| compound | space group | functional | result |
|---|---|---|---|
| ScMg5 | C2/m | r2SCAN | zz component of the Sc electric-field-gradient tensor in its principal axis system -2.04 ×10²¹ V/m²; asymmetry parameter of the electric field gradient at Sc 0.50; absolute value of the nuclear quadrupole coupling constant of scandium 10.8 MHz; highest-frequency Sc NQR line 2.26 MHz |
| Ag4Li3Zn2 | P-3m1 | r2SCAN | zz component of the Zn electric-field-gradient tensor in its principal axis system 1.24 ×10²¹ V/m²; asymmetry parameter of the electric field gradient at Zn 0.00; absolute value of the nuclear quadrupole coupling constant of zinc 3.66 MHz; highest-frequency Zn NQR line 1.10 MHz |
| Ba3O9Sc2Zr | P-3m1 | r2SCAN | zz component of the Sc electric-field-gradient tensor in its principal axis system 0.03 ×10²¹ V/m²; zz component of the Zr electric-field-gradient tensor in its principal axis system -0.70 ×10²¹ V/m²; asymmetry parameter of the electric field gradient at Zr 0.00; absolute value of the nuclear quadrupole coupling constant of zirconium 2.96 MHz; highest-frequency Zr NQR line 0.889 MHz |
| Al3FeHf2 | P6_3/mmc | r2SCAN | zz component of the Al electric-field-gradient tensor in its principal axis system -1.58 ×10²¹ V/m²; asymmetry parameter of the electric field gradient at Al 0.14; absolute value of the nuclear quadrupole coupling constant of aluminum 5.61 MHz; highest-frequency Al NQR line 1.68 MHz |
| bis(methylammonium) hexafluorosilicate | Pnnm | r2SCAN+rVV10 | zz component of the C electric-field-gradient tensor in its principal axis system 4.17 ×10²¹ V/m²; asymmetry parameter of the electric field gradient at C 0.06 |
| BiGa5Sr5 | P-6m2 | r2SCAN | zz component of the Bi electric-field-gradient tensor in its principal axis system -6.88 ×10²¹ V/m²; asymmetry parameter of the electric field gradient at Bi 0.00; absolute value of the nuclear quadrupole coupling constant of bismuth 70.2 MHz; highest-frequency Bi NQR line 11.7 MHz |
| BaBiPdSb | Cmcm | r2SCAN+rVV10 | zz component of the Sb electric-field-gradient tensor in its principal axis system 33.7 ×10²¹ V/m²; asymmetry parameter of the electric field gradient at Sb 0.65; absolute value of the nuclear quadrupole coupling constant of antimony 442 MHz; highest-frequency Sb NQR line 124 MHz |
| Br2DyI | C2/m | r2SCAN+rVV10 | zz component of the I electric-field-gradient tensor in its principal axis system -15.0 ×10²¹ V/m²; asymmetry parameter of the electric field gradient at I 0.08; absolute value of the nuclear quadrupole coupling constant of iodine 249 MHz; highest-frequency I NQR line 74.6 MHz; zz component of the Br electric-field-gradient tensor in its principal axis system -9.19 ×10²¹ V/m²; asymmetry parameter of the electric field gradient at Br 0.24 |
| AsDyPt | P6_3/mmc | r2SCAN | zz component of the As electric-field-gradient tensor in its principal axis system -9.70 ×10²¹ V/m²; asymmetry parameter of the electric field gradient at As 0.00; absolute value of the nuclear quadrupole coupling constant of arsenic 72.9 MHz; highest-frequency As NQR line 36.5 MHz |
| BNSn2Ti4 | P-3m1 | r2SCAN | zz component of the N electric-field-gradient tensor in its principal axis system -0.53 ×10²¹ V/m²; asymmetry parameter of the electric field gradient at N 0.00; absolute value of the nuclear quadrupole coupling constant of nitrogen 0.261 MHz; highest-frequency N NQR line 0.196 MHz |
| Li2PaSe4Ti | P2/m | r2SCAN | zz component of the Ti electric-field-gradient tensor in its principal axis system -4.27 ×10²¹ V/m²; asymmetry parameter of the electric field gradient at Ti 0.04; absolute value of the nuclear quadrupole coupling constant of titanium 25.5 MHz; highest-frequency Ti NQR line 5.47 MHz |
| AgBaLuTe3 | Cmcm | r2SCAN+rVV10 | zz component of the Lu electric-field-gradient tensor in its principal axis system 4.70 ×10²¹ V/m²; asymmetry parameter of the electric field gradient at Lu 0.56; absolute value of the nuclear quadrupole coupling constant of lutetium 397 MHz; highest-frequency Lu NQR line 82.2 MHz |
| C2Ho2Re | Pnma | r2SCAN | zz component of the Re electric-field-gradient tensor in its principal axis system -45.9 ×10²¹ V/m²; asymmetry parameter of the electric field gradient at Re 0.69; absolute value of the nuclear quadrupole coupling constant of rhenium 2154 MHz; highest-frequency Re NQR line 600 MHz |
| CuPtSi2Y | P4/nmm | r2SCAN | zz component of the Y electric-field-gradient tensor in its principal axis system 4.55 ×10²¹ V/m²; asymmetry parameter of the electric field gradient at Y 0.00; zz component of the Cu electric-field-gradient tensor in its principal axis system -2.30 ×10²¹ V/m²; asymmetry parameter of the electric field gradient at Cu 0.00; absolute value of the nuclear quadrupole coupling constant of copper 12.2 MHz; highest-frequency Cu NQR line 6.12 MHz |
| Cs2UIBr5 | I4mm | r2SCAN+U | zz component of the Cs electric-field-gradient tensor in its principal axis system -1.45 ×10²¹ V/m²; asymmetry parameter of the electric field gradient at Cs 0.15; absolute value of the nuclear quadrupole coupling constant of cesium 0.121 MHz; highest-frequency Cs NQR line 0.026 MHz; zz component of the I electric-field-gradient tensor in its principal axis system 10.2 ×10²¹ V/m²; asymmetry parameter of the electric field gradient at I 0.02 |
| C2ClCoNa3O6 | Fd-3 | r2SCAN+U | zz component of the Na electric-field-gradient tensor in its principal axis system -0.39 ×10²¹ V/m²; asymmetry parameter of the electric field gradient at Na 0.21; absolute value of the nuclear quadrupole coupling constant of sodium 0.983 MHz; highest-frequency Na NQR line 0.495 MHz; zz component of the Co electric-field-gradient tensor in its principal axis system 9.35 ×10²¹ V/m²; asymmetry parameter of the electric field gradient at Co 0.00 |